Simulation summary

According to r2SCAN, the hafnium iron antimonide Hf10FeSb5 [I422] has an E_above_hull of 0.0 meV/atom, an E_coh per atom of 5.58 eV atom⁻¹, a D(EF) of 0.63 per eV per atom, a bare Sommerfeld coefficient of 23.7 mJ/(mol K²), a crystal density of 12.17 g/cm³ and a formation energy per atom including spin-orbit coupling of -0.517 eV atom⁻¹. At the r2SCAN level, Hf2CuSi [P21/m] shows an E_above_hull of 55 meV/atom, an E_coh per atom of 5.88 eV atom⁻¹, a D(EF) of 0.72 per eV per atom, a bare Sommerfeld coefficient of 6.76 mJ/(mol K²), a crystal density of 10.84 g/cm³ and a formation energy per atom including spin-orbit coupling of -0.563 eV atom⁻¹.